formula  space group  case  method  remark  result
Ga<sub>2</sub>STe<sub>2</sub>  Imm2, no. 44  (100) plane strained biaxially by -0.75%  HSE06  -  volume 29 Å³/atom
Mg<sub>2</sub>Rh<sub>6</sub>Ca<sub>3</sub>Sr  R3m, no. 160  -  PBEsol  -  volume 19 Å³/atom
AlPt<sub>2</sub>Ba  R-3m, no. 166  -  r²SCAN  -  interband ε2 (0.5 eV) 47; interband ε2 (0.75 eV) 31; interband ε2 (1 eV) 27; interband ε2 (1.25 eV) 24; interband ε2 (1.5 eV) 15; interband ε2 (2 eV) 13
Ga<sub>2</sub>Zn<sub>3</sub>Ba<sub>3</sub>  Cmcm, no. 63  -  r²SCAN  -  plasma frequency 2.71 eV; rms Fermi velocity 3.61 ×10⁵ m/s; resistivity times mean free path 27.1 ×10⁻¹⁶ Ω m²; lowest plasma frequency 1.70 eV; highest plasma frequency 3.45 eV; resistivity times mean free path along best axis 15.3 ×10⁻¹⁶ Ω m²
Co<sub>2</sub>FeAl(110) (Fm-3m)/BP(110) (F-43m) stack  -  -  r2SCAN+rVV10  -  shortest distance across 2.06 Å; interface dipole -0.517 eV
YbFeSiO5  P-1  -  r²SCAN  the magnetic order is undecided  net moment 0.1 μB/atom
Zn<sub>4</sub>HfY  P4/mmm, no. 123  -  WC  -  density of states within about 0.2 eV of the Fermi level 0.594 states/eV per atom
hafnon (HfSiO<sub>4</sub>)  -  F substitutional on O neighboring the Hf vacancy  HSE06  F_O–v_Hf(-5) has rearranged away from the named sites; the host may rearrange around F_O–v_Hf(-5); F_O–v_Hf(-5) may not be converged; the host may rearrange around F_O(-1); v_Hf(-4) may not be converged  binding energy (positive if they attract) (Fermi level at the conduction band's bottom) -0.45 eV
RbHTe  P2<sub>1</sub>/m, no. 11  -  HSE06  -  density 3.308 g/cm³; mean distance to the nearest neighbour 2.205 Å; lattice constant a 5.033 Å; lattice constant b 5.733 Å; lattice constant c 7.629 Å; β of the conventional cell 102.5 °
InCd<sub>2</sub>SbO<sub>6</sub>  R3, no. 146  -  PBEsol  -  volume 13 Å³/atom
AmCl<sub>3</sub>  P6<sub>3</sub>/m, no. 176  -  r²SCAN  -  effective density of valence states at 300 K 7.9e+19 per cm³; distance to the next valence band of its spin 0.05 eV; distance to the valence top of the other spin 0.91 eV
Y2GaS  Cmcm  -  r²SCAN  -  plasma frequency 3.23 eV; rms Fermi velocity 4.85 ×10⁵ m/s; resistivity times mean free path 23.8 ×10⁻¹⁶ Ω m²; lowest plasma frequency 2.63 eV; highest plasma frequency 4.08 eV; resistivity times mean free path along best axis 15.4 ×10⁻¹⁶ Ω m²